Boltzmann equation in r²SCAN+rVV10 predicts that SrSbBr (space group No. 11) (remark: without scattering by electrons; metallic, and in good metals electrons carry most of the heat; the lattice part leaves out scattering by electrons, so may be too high) has a lattice thermal conductivity anisotropy κ_max/κ_min at 300 K (dispersion-corrected r2SCAN) of 1.81, a lattice thermal conductivity along the least conductive direction at 300 K (dispersion-corrected r2SCAN) of 1.58 W m⁻¹ K⁻¹ and an average κL at 300 K (BTE, r2SCAN) of 2.37 W m⁻¹ K⁻¹.